compound & symmetry & theory & result \\
\hline
U3Ni3Bi4 & I-43d & DFT (r2SCAN) & unit cell volume 894.4 Å³; number of atoms in the cell 40; volume per atom 22.36 Å³ \\
Al6As3P2Sb & No. 8 & DFT-PBE & cell volume V (Z = 2) 566.3 Å³ \\
CdO4Sn3 & No. 107 & HSE06+D3 & cell volume V 268.3 Å³; number of atoms in the cell 16; volume per atom 16.77 Å³ \\
MgZn2SeTe2 & Imm2 & DFT-PBEsol & unit-cell volume (Z = 2) 329.8 Å³; volume per atom 27.49 Å³ \\
AuNb6Pt & No. 200 & DFT (r2SCAN) & volume of the conventional unit cell 140.2 Å³; number of formula units Z 1 \\
tin monosulfide (SnS) & No. 198 & DFT (r2SCAN) & unit cell volume 220.7 Å³; number of atoms in the cell 8 \\
CdSeTe2Zn2 & No. 119 & DFT (LDA) & cell volume V 330.2 Å³; number of atoms in the cell 12; volume per atom 27.52 Å³ \\
Br3CsI3KS & No. 160 & DFT-PBEsol & conventional cell volume (hexagonal axes) 950.4 Å³; number of atoms in the cell 27; volume per atom 35.20 Å³ \\
CaNiSi3 & No. 65 & DFT (r2SCAN) & unit cell volume 333.4 Å³; number of formula units Z 4 \\
CNRuTi & No. 156 & MACE-MPA-0 (machine-learned potential) & volume of the unit cell (4 atoms) 41.10 Å³ \\
At2HIn & No. 194 & rVV10 & conventional cell volume 232.7 Å³; number of atoms in the cell 8; volume per atom 29.09 Å³ \\
AlGe & No. 63 & DFT (r2SCAN) & cell volume (Z = 48) 1902 Å³ \\
Cd3S2Se2Zn & No. 6 & Stillinger-Weber (force field) & unit cell volume (8 atoms) 199.1 Å³; volume per atom 24.89 Å³ \\
BeZn2S2Se & P3m1 & MACE-MPA-0 (machine-learned potential) & volume of the unit cell 116.2 Å³; number of formula units Z 1 \\
FeH6LiNa2 & No. 164 & DFT-PBEsol & cell volume 106.7 Å³; number of atoms in the cell 10 \\
silver zinc phosphate (AgZnPO4) & No. 82 & MACE-MPA-0 (machine-learned potential) & unit cell volume 202.4 Å³; number of atoms in the cell 14 \\